[r2SCAN+D3(BJ)] MgZnO2 (space group Cmmm), F substituting for O (site 3 of 4), 1 in 12: calculated largest spacing between adjacent energy levels near the Fermi level = 2.017 eV, calculated energy gap between occupied and unoccupied states = 0.000 eV [lab value: Mg0.5Zn0.5O (alloy): band gap 4.5 eV (film)]
[r2SCAN+rVV10] AlN (0001)B on top of cubic GaN (111)A: work of separation (WoS) = 6.22 J/m2, shortest film–substrate distance = 1.92 Å, interfacial dipole shift = -1.05 eV
[DFT (r2SCAN)] amorphous Si38Al32Y30 oxide (remark: a learned potential made the glass): DC dielectric constant = 10.466
[r2SCAN+D3(BJ)] LiS8 (space group P-1), at 6 GPa (remark: without LO-TO splitting): highest-frequency Γ mode without LO–TO splitting = 735 cm⁻¹
[r2SCAN+rVV10] AcAs (space group Fm-3m): calculated density = 7.59 g/cm³, decomposition energy (negative if stable) = -429 meV/atom, cohesive energy = 5.23 eV per atom
[DFT (r2SCAN)] La5AgTi2O7S5 (space group Pnma, orthorhombic): rate of change of the band gap with pressure = 9.3 meV/GPa, calculated volume deformation potential of the band gap a_V = -0.85 eV, calculated slope of the minimum direct gap vs. ln(V/V_0) = -0.85 eV, bulk modulus of elasticity = 92.0 GPa
[r2SCAN+rVV10] PdMo(NH3)4O4 (space group I4_1/amd, tetragonal): Bader volume averaged over Pd sites = 21.4 Å³, Bader volume averaged over Mo sites = 11.8 Å³, Bader volume averaged over O sites = 19.7 Å³, Bader volume averaged over N sites = 15.2 Å³, Bader volume averaged over H sites = 3.0 Å³
[r2SCAN + SOC] Ni3Rh2 (space group Immm, orthorhombic): magnetic anisotropy constant K = 2.59 MJ/m³, magnetocrystalline anisotropy energy = 0.20 meV per magnetic atom, magnetocrystalline anisotropy field μ₀H_A = 7.4 T, dimensionless magnetic hardness (κ) = 2.05, upper limit of the energy product = 154 kJ/m³, spin-only saturation magnetization μ₀M_s = 0.88 T